DFT results

| Formula | Space group | Functional | Remark | Result |
|---|---|---|---|---|
| hexagonal rubidium disulfide (Rb2S2) | P-62m, #189 | DFT-r2SCAN | signs depend on the cell's orientation | second-harmonic coefficient (d11) 0.25 pm/V |
| MgBeSn2As4 | I-4 | DFT-r2SCAN | signs depend on the cell's orientation | second-harmonic coefficient (d14) 72.2 pm/V; second-harmonic coefficient (d31) 33.9 pm/V |
| tetragonal K5Nb(CN)8 | I-4, #82 | DFT-r2SCAN | signs depend on the cell's orientation | second-harmonic coefficient (d31) 0.61 pm/V; second-harmonic coefficient (d14) -0.12 pm/V |
| trigonal CaMg2SbAs | P3m1, #156 | DFT-r2SCAN | signs depend on the cell's orientation | second-harmonic coefficient (d33) -12.1 pm/V; second-harmonic coefficient (d22) 8.43 pm/V; second-harmonic coefficient (d31) -5.88 pm/V |
| orthorhombic Mg3Sn2O7 | Cmc21, #36 | DFT-r2SCAN | signs depend on the cell's orientation | second-harmonic coefficient (d33) -1.57 pm/V; second-harmonic coefficient (d31) 0.54 pm/V; second-harmonic coefficient (d32) 0.03 pm/V |
| orthorhombic ordered Hg0.5Zn0.5S | Pmc21, #26 | DFT-r2SCAN | signs depend on the cell's orientation | second-harmonic coefficient (d33) 38.4 pm/V; second-harmonic coefficient (d32) -21.0 pm/V; second-harmonic coefficient (d31) -13.4 pm/V |
| Ba4ZrTi3O12 | I4mm | DFT-r2SCAN | signs depend on the cell's orientation | second-harmonic coefficient (d31) 5.79 pm/V; second-harmonic coefficient (d33) 5.54 pm/V |
| luzonite-type In0.25Ga0.75P | - | DFT-r2SCAN | signs depend on the cell's orientation | second-harmonic coefficient (d14) 49.4 pm/V |
| Sr2ZnGe2OS6 | P-421m | DFT-r2SCAN | signs depend on the cell's orientation | second-harmonic coefficient (d14) -0.62 pm/V |
| dugganite-type Pb3Zn3V2TeO14 | - | DFT-r2SCAN | signs depend on the cell's orientation | second-harmonic coefficient (d11) -5.80 pm/V |
| cubic IrSbTe | P213, #198 | DFT-r2SCAN | signs depend on the cell's orientation | second-harmonic coefficient (d14) -33.3 pm/V |
| orthorhombic SrGa4O7 | Pmn21, #31 | DFT-r2SCAN | signs depend on the cell's orientation | second-harmonic coefficient (d31) -0.90 pm/V; second-harmonic coefficient (d33) 0.30 pm/V; second-harmonic coefficient (d32) 0.20 pm/V |